Calculated properties

Eu2H3I in P-3m1 / DFT-r2SCAN / unit-cell volume 110.9 Å³ / number of atoms in the cell 6 / volume per atom 18.49 Å³
YCoGe$_3$ in I4mm, #107 / DFT-r2SCAN / cell volume (10 atoms) 174.7 Å³
Rb2CdO2 in P2/c / DFT-r2SCAN / volume of the unit cell (Z = 4) 466.8 Å³
Cr2Pd2Ag3Au in Fmmm / DFT-r2SCAN / volume of the conventional unit cell (32 atoms) 517.8 Å³ / volume per atom 16.18 Å³